Simulation summary

## rhombohedral Fe2CrVO6 (R3)
r2SCAN+U results
volume: 10.1 A^3/atom

## (V0.875In0.125)2O3 (C2/c), substitutionally disordered alloy
r2SCAN+U results
average V–O bond length: 2.03 Å
average In–O bond length: 2.16 Å

## monoclinic MnFe2Ni5 (C2/m), Re dopant on a Mn site (Re_Mn), 1 out of 4
r²SCAN results
near-Fermi-level density of states (DOS, window half-width ≈ 0.4 eV): 0.668 states/eV per atom
electron spin polarization in an energy window around E_F: -40.82 %
cell spin magnetic moment: 48.18 Bohr magnetons
maximum site-projected spin moment: 3.767 Bohr magnetons

## trigonal InSiS3 (P-31m)
r²SCAN results
volume: 23.0 A^3/atom

## TbTmH2Br4 (P-6m2)
r2SCAN+rVV10 results
splitting of the top two valence bands: 0.32 eV

## tetragonal TiIn2 (I41/amd)
r²SCAN results
remark: the magnetic order is undecided
maximum local moment m_max: 0.54 Bohr magnetons
net magnetization: 0.00 T
magnitude of the spin polarization at the Fermi level: 0.00 %
ferromagnetic stabilization energy relative to the lowest competing magnetic order: -3 meV per magnetic atom

## PtTe2F (C2/m)
r2SCAN+rVV10 shifted to the HSE06 gap results
computed blueshift of the absorption onset from the bandgap: 0.02 eV
direct absorption edge (α = 10 μm⁻¹): 1.13 eV
coefficient of direct absorption for 589 nm light: 42 per μm
photovoltaic efficiency limit of a 0.5 μm film from direct optical transitions: 20.1 %

## hexagonal Nb2Ni3Ge (P63/mmc)
r²SCAN results
modulus of the nickel nuclear quadrupole coupling e²Qq/h: 2.08 MHz
highest nuclear quadrupole resonance frequency of nickel: 1.15 MHz
electric field gradient V_zz at Ge: -1.09 ×10²¹ V/m²
electric field gradient asymmetry η at the germanium nucleus: 0.00
modulus of the germanium nuclear quadrupole coupling e²Qq/h: 5.19 MHz
highest nuclear quadrupole resonance frequency of germanium: 0.864 MHz

## orthorhombic La3B2N4 (Immm), (1 0 0)-oriented surface, La3B2N4-terminated, with La3B2N4 beneath
r²SCAN results
tensile surface stress τ averaged over in-plane directions: 0.3 N/m

## cubic TiTcPdAl (F-43m)
r²SCAN results
E_form: -0.73 eV per atom

## rhombohedral LaPt4Ga2Al (R-3m)
r²SCAN results
computed E_g (with SOC): 0.00 eV

## orthorhombic Ta2Ru5As (Pbam)
r²SCAN results
ε′(633 nm): 18
ε_2 at 633 nm: 27

## tetragonal Ba4SbP2 (I-42d)
r2SCAN+rVV10 results
DOS at E_F: 1.00 per eV per atom

## tetragonal ordered CdGe0.5Si0.5As2 (I-4)
r2SCAN+rVV10 results
E above hull: 0.0 meV/atom
cohesive energy per atom: 3.13 eV per atom
calculated density: 5.34 g cm⁻³

## tetragonal ordered CuIn0.5Al0.5S2 (I-4), Cu-on-In antisite (Cu_In), at the allowed chemical potentials that minimize its formation energy
r2SCAN with HSE06 band edges results
defect formation energy at the valence band maximum (q = -2): 2.87 eV

## orthorhombic Na3B3O5(OH)2 (Pnma), calculated at 300 K
r²SCAN results
90% thermal conductivity accumulation frequency: 145 cm-1

## amorphous Si0.5Al0.21La0.17Sr0.12O1.69
r2SCAN+rVV10 results
remark: a learned potential made the glass; this method failed its lab check; its conductivities tend to be low
κ_AF(100 K): 0.378 W/mK
κ_AF(150 K): 0.513 W/mK
κ_AF(200 K): 0.608 W/mK
κ_AF(250 K): 0.676 W/mK
κ_AF(400 K): 0.796 W/mK
κ_AF(500 K): 0.838 W/mK

## monoclinic Cs3PuO4(OH)2·3H2O (C2/c)
r2SCAN+U results
net magnetization: 0.040 T

## orthorhombic La4As2P (Cmcm)
r2SCAN+rVV10 results
E_form: -1.48 eV per atom

## orthorhombic CdGaON (Pca21)
r²SCAN results
remark: without LO-TO splitting
highest phonon wavenumber at q = 0 (without LO–TO splitting): 700 cm-1

## monoclinic Ni2Si(P2O7)2 (C2/c), calculated at 600 K
r2SCAN+U results
median free path ℓ of the phonons that carry heat: 5.4 nm
median group speed of heat-conducting phonon modes: 2.9 km s⁻¹
median phonon scattering time for heat-carrying modes: 2.0 ps

## tetragonal MgCo2Ga2 (P4/mbm)
r²SCAN results
Im ε_inter at ħω = 3 eV: 15
Im ε_inter at ħω = 5 eV: 14

## tetragonal AgHg2InTe4 (I-42m)
r²SCAN results
calculated density: 6.77 g cm⁻³
decomposition energy ΔE_d (compound minus competing phases): 0 meV/atom
cohesive energy per atom: 2.20 eV per atom
Fermi-level density of states: 0.00 per eV per atom

## trigonal BaLuP2O8 (P-3m1)
r²SCAN results
computed E_g: 0.00 eV

## Sr4Ir0.75Rh0.25O6 (R-3c), substitutionally disordered alloy
r²SCAN results
average Ir–O bond length: 2.04 Å
average Rh–O bond length: 2.10 Å

## triclinic Si2Se3 (P-1)
r2SCAN+rVV10 results
computed E_g: 2.71 eV

## orthorhombic ZnInAlO4 (Cmcm), neutral O vacancy (V_O), Wyckoff position 8f (0, 0.24, 0.52), in the O-rich limit
r²SCAN results
formation energy before relaxation: 5.46 eV
variation of the total magnetic moment: 0.0 Bohr magnetons

## AgZn3 (P-6m2)
r²SCAN results
electric field gradient V_zz at Ag: 3.24 ×10²¹ V/m²
electric field gradient asymmetry η at the silver nucleus: 0.00

## rhombohedral Li4SrP2 (R-3m), native P interstitial (P_i), at the allowed chemical potentials that minimize its formation energy
r2SCAN with HSE06 band edges results
remark: further charges may be stable
formation energy (E_F = E_g/2): 1.53 eV

## tetragonal CeCr2Si2C (P4/mmm)
r²SCAN results
Im ε_inter at ħω = 3 eV: 14
Im ε_inter at ħω = 5 eV: 12

## Hf3ZrPd2 (P4mm)
r²SCAN results
Drude plasma frequency: 4.45 eV
Fermi-surface rms average of v_F: 5.04 ×10⁵ m/s
bulk resistivity × electron mean free path: 13.0 ×10⁻¹⁶ Ω m²
lowest free-carrier plasma energy: 3.88 eV
maximum plasma frequency: 4.71 eV
figure of merit ρλ along the optimal transport axis: 11.9 ×10⁻¹⁶ Ω m²

## monoclinic Pd4PtAg3 (C2/m)
r²SCAN results
ρλ along the worst axis: 10.7 ×10⁻¹⁶ Ω m²